Simulation summary

| Compound | Functional | Binding energy [meV/Å²] | Spacing [Å] | Interface dipole [eV] |
|---|---|---|---|---|
| vertical BiOBr/PtO2 heterostructure of monolayers | r2SCAN+rVV10 | 13.4 | 3.07 | -0.0459 |
| vertical PtSSe/MgPSe3 heterostructure of monolayers | r2SCAN+rVV10 | 13.10 | 3.565 | 0.10 |